CaMgAl4 in F-43m / r²SCAN / energy above the convex hull 25 meV/atom / cohesive energy (E_coh) 3.19 eV per atom / total DOS at the Fermi energy 0.41 per eV per atom / unenhanced Sommerfeld coefficient γ 5.88 mJ/(mol K²) / D_calc 2.39 g/cc
MgAuGa3 in P21/m / r²SCAN / energy above the convex hull 56 meV/atom / cohesive energy (E_coh) 2.94 eV per atom / total DOS at the Fermi energy 0.26 per eV per atom / unenhanced Sommerfeld coefficient γ 3.05 mJ/(mol K²) / D_calc 7.95 g/cc / ΔH_f (incl. SOC) -0.223 eV per atom
Fe4Co2GeSi in P-4m2 / r²SCAN / energy above the convex hull 49 meV/atom / cohesive energy (E_coh) 4.78 eV per atom / total DOS at the Fermi energy 0.65 per eV per atom / unenhanced Sommerfeld coefficient γ 12.24 mJ/(mol K²) / D_calc 8.23 g/cc
Ag2GaCl6 in C2/c / r²SCAN+rVV10 / energy above the convex hull 0.0 meV/atom / cohesive energy (E_coh) 2.90 eV per atom / total DOS at the Fermi energy 0.35 per eV per atom / unenhanced Sommerfeld coefficient γ 7.47 mJ/(mol K²) / D_calc 3.86 g/cc